DFT results

triclinic C6H6In2F2O4 (P-1), at 2 gigapascals by r2SCAN+D3(BJ)-ATM (remark: doubtful) => hole mass (harmonic mean over directions) 1.276 m_e
rhombohedral GaYSc2N4 (R3m) by PBEsol => hole mass (harmonic mean over directions) 0.648 m_e, shear modulus (Hill average) 102.0 GPa, Young's modulus (Hill average) 261.6 GPa, elastic constant C11 369.0 GPa, elastic constant C12 132.5 GPa
Cs2RbKH4 (Cmmm) by OFR2 (remark: doubtful) => hole mass (harmonic mean over directions) 0.748 m_e
rhombohedral CdBaO2 (R-3m) by r2SCAN => hole mass (harmonic mean over directions) 0.932 m_e
rhombohedral In2Zn2MgO6 (R3m) by r2SCAN (remark: doubtful) => hole mass (harmonic mean over directions) 1.779 m_e
tetragonal HoSb2O4I (P4/mmm) by r2SCAN => hole mass (harmonic mean over directions) 0.530 m_e, largest spin moment on one atom 3.886 μB
CdZn6Se7 (R3m) by mBJ => hole mass (harmonic mean over directions) 0.622 m_e
monoclinic AlGaSe3 (Cc) by LDA => hole mass (harmonic mean over directions) 1.016 m_e